Calculated properties

crystal  symmetry  system  theory  computed band gap [eV]
RbAuSe (100) surface  Cmcm, no. 63  6.8 Å film  HISS  2.95
AgAlBr4  P-42c  -  HSE  4.37
In2Al3N5  R3m  at 20 GPa  HSE  2.33
Zn2AuAlTe4  I-42m, no. 121  -  HSE  1.67